Computed values

At the DFT (PBEsol) level, cubic MnKCsH6 (F-43m, #216) shows a volume of the conventional unit cell (36 atoms) of 618.3 Å³.

At the r2SCAN meta-GGA level, L12 Zn3Ti (Pm-3m, #221) shows a volume of the conventional unit cell of 58.42 Å³, a number of formula units Z of 1 and a volume per atom of 14.61 Å³.

According to r²SCAN+U, trigonal MoSn2O6 (P321, #150) has a volume of the conventional unit cell of 318.3 Å³, a number of formula units Z of 3 and a volume per atom of 11.79 Å³.

According to PET-OMat-S (machine-learned potential), rhombohedral DyKS2 (R-3m, #166) has a volume of the conventional unit cell (hexagonal axes) of 314.2 Å³ and a number of atoms in the cell of 12.

At the HSE06 hybrid DFT level, orthorhombic NiSeO3 (Pnma, #62) (remark: not the ground state) shows a volume of the conventional unit cell of 220.4 Å³ and a number of formula units Z of 4.

At the r2SCAN meta-GGA level, K2CaMgAs2 (P-4m2) shows a volume of the conventional unit cell (Z = 1) of 179.0 Å³ and a volume per atom of 29.84 Å³.

At the EAM (force field) level, FeCoPt4Ni4 (P4mm) (remark: doubtful: it relaxed to a cell whose proportions differ from the given one's by over 8%) shows a volume of the conventional unit cell (10 atoms) of 121.8 Å³ and a volume per atom of 12.18 Å³.

At the DFT-LDA level, tetragonal Ti4CaSrBa2O12 (I4/mmm, #139) shows a volume of the conventional unit cell (40 atoms) of 468.0 Å³.

At the optB86b-vdW level, β-MoSi2 (P6222) shows a volume of the conventional unit cell of 121.3 Å³ and a number of formula units Z of 3.

At the DFT (PBE) level, Al6P5As (Cm) shows a volume of the conventional unit cell of 526.8 Å³ and a number of formula units Z of 2.

At the GFN1-xTB (tight binding) level, Ti5VC3N3 (P3m1) shows a volume of the conventional unit cell (12 atoms) of 109.5 Å³.

According to rev-vdW-DF2, orthorhombic PbCa2 (Pnma, #62) has a volume of the conventional unit cell of 378.4 Å³ and a number of atoms in the cell of 12.

According to DFT-LDA, monoclinic Ga4Se3S (Cm, #8) has a volume of the conventional unit cell of 364.6 Å³ and a number of formula units Z of 2.

According to DFT (PBEsol), monoclinic SnPb2MgS4 (P2/m, #10) has a volume of the conventional unit cell (8 atoms) of 185.2 Å³.

At the r2SCAN meta-GGA level, cubic U3Si (Pm-3m, #221) shows a volume of the conventional unit cell of 76.28 Å³, a number of formula units Z of 1 and a volume per atom of 19.07 Å³.

According to r2SCAN meta-GGA, monoclinic BeCu3LuS4 (Pc, #7) has a volume of the conventional unit cell (Z = 2) of 304.2 Å³.

At the r²SCAN+rVV10 level, monoclinic MgBaK2Br6 (P21/c, #14) shows a volume of the conventional unit cell (Z = 2) of 669.4 Å³.

At the PBE+U level, rhombohedral NbFeNi2O6 (R3, #146) shows a volume of the conventional unit cell (hexagonal axes) of 324.3 Å³, a number of formula units Z of 3 and a volume per atom of 10.81 Å³.

At the SevenNet-0 (machine-learned potential) level, orthorhombic VTaN2 (Imm2, #44) shows a volume of the conventional unit cell of 81.26 Å³ and a number of formula units Z of 2.

According to rev-vdW-DF2, rhombohedral In2ZnS4 (R3m, #160) has a volume of the conventional unit cell (hexagonal axes, Z = 3) of 485.6 Å³.

At the vdW-DF3-opt1 level, rhombohedral Bi2AlGa (R3m, #160) shows a volume of the conventional unit cell (hexagonal axes) of 384.9 Å³ and a number of atoms in the cell of 12.

At the r2SCAN meta-GGA level, orthorhombic Ni4CoSi10 (Immm, #71) shows a volume of the conventional unit cell (Z = 2) of 383.3 Å³.

According to DFT (PBEsol), Cs2NaYbF6 (Fm-3m) has a volume of the conventional unit cell (Z = 4) of 710.9 Å³.

At the MS-PBEl level, cubic AlGaNi2 (Fm-3m, #225) shows a volume of the conventional unit cell of 189.6 Å³ and a number of formula units Z of 4.

At the HSE06 hybrid DFT level, orthorhombic Pb2BaTe3 (Immm, #71) shows a volume of the conventional unit cell (Z = 2) of 452.4 Å³.

At the r2SCAN meta-GGA level, SrCa3Au4Sb4 (Fmm2) shows a volume of the conventional unit cell of 1292 Å³ and a number of formula units Z of 4.

According to SevenNet-l3i5 (machine-learned potential), Mg3PdNi8 (P-4m2) has a volume of the conventional unit cell of 155.8 Å³ and a number of formula units Z of 1.

At the DFT (PBEsol) level, HgCdTe2 (P-4m2) shows a volume of the conventional unit cell of 137.3 Å³ and a number of atoms in the cell of 4.

According to HSE06 hybrid DFT, CuHg2InSe4 (I-42m) has a volume of the conventional unit cell (Z = 2) of 432.8 Å³.

At the r2SCAN meta-GGA level, C14 Os2Zr shows a volume of the conventional unit cell (12 atoms) of 200.9 Å³ and a volume per atom of 16.74 Å³.

At the r2SCAN meta-GGA level, cubic CoNaCs2C6N6 (Fm-3m, #225) shows a volume of the conventional unit cell of 1279 Å³ and a number of atoms in the cell of 64.

At the HSE06 hybrid DFT level, cubic BiAu4Ba4Sb3 (P-43m, #215) shows a volume of the conventional unit cell (12 atoms) of 389.1 Å³.